[r2SCAN] amorphous Si4O5N2, Cu on Si's site, mean over sites, Fermi level at the valence band's top, against fcc Cu and Si (remark: the same calculation in HSE06 failed its lab check in oxides; a learned potential made the glass): formation energy (charge 0) = 8.68 eV, formation energy (charge -1) = 9.15 eV, formation energy (charge -2) = 11.17 eV
[r2SCAN] TaMnFe (space group Imma): site moments (Ta) = -0.48 μB, site moments (Mn) = 2.34 μB, site moments (Fe) = 2.15 μB
[r²SCAN+rVV10 with HSE06 band edges] I4/mmm SrO₂(001) covered by P4̄3m Cu₃TaSe₄(100): valence offset (film less substrate) = 1.32 eV, conduction offset (film less substrate) = -0.99 eV
[r2SCAN] LuRhSn (space group P6̄2m): bulk modulus = 123 GPa
[r²SCAN and HSE06] CuMg₂O₆Te (space group P1) (remark: signs depend on the cell's orientation): piezoelectric stress coefficient (e21) = 0.00 C/m², piezoelectric stress coefficient (e22) = -0.46 C/m², piezoelectric stress coefficient (e23) = -0.20 C/m², piezoelectric stress coefficient (e24) = 0.32 C/m², piezoelectric stress coefficient (e25) = -0.14 C/m², piezoelectric stress coefficient (e26) = 0.07 C/m²
[r2SCAN] Pd2PuO6 (space group P-31m): mean electron mass = 11.00 electron masses
[r²SCAN+rVV10] BiGaMg (space group Pnma): volume = 25.4 Å³ per atom
[r²SCAN+U+rVV10] Cl₆MgNiRb (space group C2): electron density of states mass = 11 m_e, effective density of conduction states at 300 K = 9.8e+20 per cm³, distance to the next conduction band of its spin = 1.78 eV, hole mass = 17 m_e, hole density of states mass = 14 m_e, effective density of valence states at 300 K = 1.3e+21 per cm³
[HSE06] AuBiO₂ (space group C2/m): calculated band gap = 0.70 eV
[r2SCAN] Au₂La₃Si₃ (space group Cmcm): electrons per atom (filled shells, Si 3p) = 3.0, band centre from the Fermi level (filled shells, Si 3p) = -2.61 eV
[r²SCAN+U] BH₂MnO₆P (space group P3₂21): electron mass (in the ab plane) = 0.56 m_e, electron mass (along c) = 0.57 m_e
[r²SCAN+rVV10 shifted to the HSE06 gap] O₃Rb₃SV (space group R3c): refractive index at long wavelengths = 1.79, electronic permittivity = 3.20, refractive index at 589 nm = 1.84, birefringence at long wavelengths = 0.054, birefringence at 589 nm = 0.080, Abbe number = 23